Computed values

We ran r²SCAN on Zr5NbRu4 (P4/mmm) and found that its ε2^inter(3 eV) is 19 and its ε2^inter(5 eV) is 14.

When Ca₂NiN₂ (I4/mmm) is calculated with r²SCAN, the G-modulus is 53.6 GPa, the modulus of elasticity is 135 GPa, the lateral contraction ratio ν is 0.26, the volumetric mass density is 3.62 g/cm3, the K is 91.5 GPa and the universal anisotropy index (5G_V/GR + KV/KR − 6) is 0.52.

We ran r²SCAN on the Mössbauer hyperfine parameters of 99Ru in ScTa₂Ru (Immm) and found that its Ru Mössbauer shift δ (w.r.t. Ru metal) is -0.01 mm/s, its signed quadrupole coupling constant (QCC) of Ru is -0.36 mm/s, its zz component of the Ru electric-field-gradient tensor in its principal axis system is -4.61 ×10²¹ V/m² and its ηQ(Ru) is 0.61.

When pyrite-type silicon diphosphide (Pa3̄) is calculated with r²SCAN, the zz component of the Si electric-field-gradient tensor in its principal axis system is -0.10 ×10²¹ V/m², the ηQ(Si) is 0.00, the zz component of the P electric-field-gradient tensor in its principal axis system is 5.03 ×10²¹ V/m² and the ηQ(P) is 0.00.

We ran HSEsol on a (001)-oriented surface of LuAP perovskite (thickness t = 5.1 Å) and found that its valence band maximum below the vacuum level is 6.86 eV.

When TlAsBr₄ (C2/c) is calculated with r2SCAN+rVV10, the energy above the ground-state hull is 34 meV/atom, the cohesive energy Ec is 2.50 eV per atom, the volumetric mass density is 5.11 g/cm3 and the formation energy per atom including spin-orbit coupling is -0.577 eV per atom.

When KAg₂PuCl₆ (R3̄) is calculated with r2SCAN+rVV10, the E(VB) − E(VB−1) in the spin channel of the valence-band maximum is 0.14 eV and the energy spacing ΔE between the α- and β-spin valence-band tops is 1.34 eV.

We ran r²SCAN on Mg₂Zn₂Sn (Cmmm) and found that its zz component of the Mg electric-field-gradient tensor in its principal axis system is 0.03 ×10²¹ V/m², its zz component of the Zn electric-field-gradient tensor in its principal axis system is 5.22 ×10²¹ V/m², its ηQ(Zn) is 0.66, its magnitude of the Zn quadrupole coupling constant is 15.4 MHz, its max. NQR freq. (Zn) is 4.31 MHz and its zz component of the Sn electric-field-gradient tensor in its principal axis system is 10.4 ×10²¹ V/m².

We ran PBEsol on PtAl3 (Cmcm) (remark: without LO-TO splitting) and found that its highest Γ-point phonon frequency is 375 cm⁻¹.

We ran r²SCAN on SrOsRuO6 (P312) and found that its lattice parameter along the a axis is 5.283 Å, its c-axis lattice parameter is 5.123 Å, its volumetric mass density is 6.368 g/cm3 and its mean NN distance is 1.986 Å.

When Fe₃Co₃Cu₄ (P3m1) is calculated with HSE06, the formation enthalpy is 0.06 eV per atom.

When HfTaSe₄ (P3m1) is calculated with r2SCAN+rVV10, the formation enthalpy is -1.19 eV per atom.